1. Cs2KTbF6 in I4/m: r2SCAN shifted to the HSE06 gap (remark: 4f levels left out) direct optical absorption onset E_onset at 1 μm⁻¹ 8.78 eV, calculated energy difference ΔE (absorption onset minus band gap) 0.07 eV, direct optical absorption onset E_onset at 10 μm⁻¹ 9.74 eV, direct absorption coefficient at 589 nm 0.00 per μm, theoretical maximum power conversion efficiency of a 0.5 μm thick solar cell from direct absorption 0.0 %
2. KTl2MnCl6 in P-1: r2SCAN+U+rVV10 shifted to the HSE06 gap 589 nm refractive index along an indicatrix axis inclined at 33° to b 1.78, refractive index at 589 nm at 7° to the c axis 2.13, refractive index at 589 nm in a direction 19° from the a axis 2.30
3. ordered Mg0.25Cd0.25Zn0.5O in Pmm2: DFT-HSE06 enthalpy of formation -1.70 eV/atom
4. MnAl5 in P6_322: DFT-r2SCAN number of 3d electrons per manganese atom in filled states 5.9, centre of gravity of the occupied Mn 3d states with respect to the Fermi energy -2.46 eV, number of 3p electrons per aluminum atom in filled states 2.2, centre of gravity of the occupied Al 3p states with respect to the Fermi energy -4.48 eV
5. Cd3TeO6 in R-3: DFT-r2SCAN in-plane electron effective mass m*_ab 0.25 m₀, conduction-band effective mass along c 0.26 m₀
6. AgNiF6 in P2_1/c: DFT-HSE06 largest unsigned sphere-projected magnetic moment among silver sites 1.00 Bohr magnetons, largest unsigned sphere-projected magnetic moment among nickel sites 0.87 Bohr magnetons, largest unsigned sphere-projected magnetic moment among fluorine sites 0.12 Bohr magnetons
7. SrTa4O11 (10-12) surface in P6_322, O termination above Ta2O, O and 5 O: DFT-r2SCAN surface energy γ 1.23 J/m^2
8. Ba3RhBi in Pm-3m: DFT-HSE06 calculated fundamental gap including spin–orbit effects 0.00 eV
9. C16H12CdN6O4 in C2/c: r2SCAN+SOC spin-splitting energy ΔE (VB) 0.00 meV, VB spin-splitting coefficient α 0.00 eV Å, spin-orbit-induced spin splitting in the conduction band 0.00 meV, CB spin-splitting coefficient α 0.00 eV Å
10. In0.5625Al0.25Ga0.1875P/In0.4375Al0.3125Ga0.25P on GaAs(110): HSE06+SOC barrier height for holes going from the first layer to the second layer 0.079 eV
11. Fr2PmAgBr6 in Fm-3m: r2SCAN+rVV10 shifted to the HSE06 gap direct optical absorption onset E_onset at 10 μm⁻¹ 4.95 eV, direct absorption coefficient at 589 nm 0.00 per μm, theoretical maximum power conversion efficiency of a 0.5 μm thick solar cell from direct absorption 0.0 %
12. P2Te in C2/m: r2SCAN+rVV10 mean imaginary dielectric constant ε₂ due to interband transitions at wavelengths of 800 to 2500 nm 12
13. chalcopyrite ZnSiP2 in I-42d, geometry: r2SCAN: r2SCAN with independent particles and HSE06's gap, where absorption reaches 1 per μm calculated optical (excitonic) gap 2.91 eV; vs lab value: band gap 2.17 eV (chalcopyrite)
14. defect chalcopyrite CdGa2Se4 in I-4: r2SCAN+rVV10 splitting of the top two valence bands 0.00 eV
15. Tb(SO4)F·H2O in P2_1/c: DFT-r2SCAN averaged Tb self-IFC 239 N/m, averaged H self-IFC 281 N/m, averaged S self-IFC 1254 N/m, averaged O self-IFC 420 N/m, averaged F self-IFC 106 N/m
16. ordered Mg1.4Zn0.6NiO3 in I4mm: DFT-HSE06 calculated band gap 3.90 eV